monoclinic CaMn$_3$N$_3$ in #11 by r2SCAN meta-GGA → worst-axis resistivity scaling figure of merit ρ$_0$ × λ 217 ×10⁻¹⁶ Ω m²
tetragonal Au$_3$GeBi$_2$ in #139 by r2SCAN+SOC → cell volume per atom 23.5 Å³ per atom
tetragonal SrNiSiN in #129 by r2SCAN meta-GGA → C11 158 GPa, C12 79.1 GPa, C13 81.0 GPa, C33 203 GPa, C44 52.6 GPa, C66 67.4 GPa
monoclinic Ca$_3$MoO$_6$ in #12, hole carriers by HSE06 with spin–orbit coupling (remark: The holes are so heavy that they may hop rather than move in bands, which the calculation assumes) → maximum S²σ/τ at 300 K 19 ×10¹⁰ W/(m K² s), maximum S²σ/τ at 600 K 24 ×10¹⁰ W/(m K² s), maximum S²σ/τ at 900 K 26 ×10¹⁰ W/(m K² s)
monoclinic Cs$_2$BaMg$_2$S$_4$ in #12 by PET-OMAD-S (machine-learned potential) → formation energy -1.52 eV per atom
triclinic FeW$_3$(PO$_4$)$_6$ in #1 by r2SCAN+U and HSE06 → ω$_{LO}$,max 1291 1/cm
orthorhombic Mn$_2$CoB$_2$ in #65 by r2SCAN meta-GGA → spectral reflectance R(λ) at 450 nm 47 %, spectral reflectance R(λ) at 550 nm 51 %, spectral reflectance R(λ) at 633 nm 53 %, spectral reflectance R(λ) at 650 nm 54 %
α-BaZr(PO4)2 in C2/m, (101) surface by r2SCAN+rVV10 → surface energy γ 0.79 J/m^2
orthorhombic CaTaO$_2$N in #26 by DFT (PBE) → formation energy -2.39 eV per atom
cubic AuGaCr$_4$S$_8$ in #216, at T = 600 K by r2SCAN meta-GGA → frequency at 50% cumulative lattice thermal conductivity 80 1/cm, frequency at 90% cumulative lattice thermal conductivity 194 1/cm
monoclinic ScZrCu$_2$ in #6 by r2SCAN meta-GGA (remark: metallic, and in good metals electrons carry most of the heat) → Pugh ratio (K/G) 2.67, P-wave velocity V$_P$ 4.93 km/s, transverse wave speed c$_T$ 2.46 km/s, average sound speed v$_{avg}$ 2.76 km/s, characteristic Debye temperature Θ 318 K, minimum lattice thermal conductivity κ$_{min}$ 0.82 W/mK
trigonal SrAl$_2$Ge$_2$ in #164 by r2SCAN meta-GGA → V$_{zz}$(Sr) -1.20 ×10²¹ V/m², asymmetry parameter η of the Sr EFG tensor 0.00, absolute value of the nuclear quadrupole coupling constant of strontium 8.82 MHz, highest nuclear quadrupole resonance frequency of strontium 1.47 MHz, V$_{zz}$(Al) 0.16 ×10²¹ V/m², asymmetry parameter η of the Al EFG tensor 0.00
rhombohedral ZnSnCl$_6$ in #148 by PET-MAD-S 1.6 (machine-learned potential) → frequency of the lowest Γ-point optical mode (negative values denote imaginary frequencies) 62.69 1/cm
trigonal Ba$_3$PaRu$_2$O$_9$ in #164 by r2SCAN meta-GGA → nearest-neighbour Ru–O distance 2.03 Å, nearest-neighbour Pa–O distance 2.16 Å, nearest-neighbour Ba–O distance 2.79 Å
cubic Yb$_4$Rh$_7$As$_6$ in #229 by r2SCAN meta-GGA → plasma frequency ω$_p$ 2.10 eV, √⟨v_F²⟩ 1.32 ×10⁵ m/s, current spin polarization 22 %
monoclinic SnTeSe$_4$ in #12, hole carriers by HSE06 with spin–orbit coupling → maximum S²σ/τ at 300 K 13 ×10¹⁰ W/(m K² s), maximum S²σ/τ at 600 K 35 ×10¹⁰ W/(m K² s), maximum S²σ/τ at 900 K 57 ×10¹⁰ W/(m K² s)
tetragonal CaSiP$_2$ in #92 by HSE06 hybrid DFT → computed E$_g$ (direct) 1.72 eV, computed E$_g$^SOC 1.72 eV
orthorhombic CrWO$_4$ in #65 by r2SCAN+U → formation energy -2.26 eV per atom
tetragonal Mg$_3$NbPt$_{12}$ in #123 by r2SCAN meta-GGA → worst-axis resistivity scaling figure of merit ρ$_0$ × λ 19.5 ×10⁻¹⁶ Ω m²
tetragonal KF$_4$ in #127 by r2SCAN meta-GGA → valence-band separation E$_{v1}$ − E$_{v2}$ 0.00 eV
orthorhombic Y$_5$Al$_2$ in #72 by r2SCAN meta-GGA → computed bandgap energy 0.00 eV
monoclinic Mg$_{16}$IrAl$_{12}$ in #8 by r2SCAN meta-GGA → electronic density of states at the Fermi level N(E$_F$) 0.34 per eV per atom
trigonal Hf$_2$As$_2$Se in #164 by DFT (PBEsol) → computed bandgap energy 0.00 eV
TlAg2CeBr6 in R3 by r2SCAN+U → Bader volume averaged over Tl sites 33.0 Å^3, Bader volume averaged over Ag sites 20.8 Å^3, Bader volume averaged over Ce sites 21.6 Å^3, Bader volume averaged over Br sites 37.7 Å^3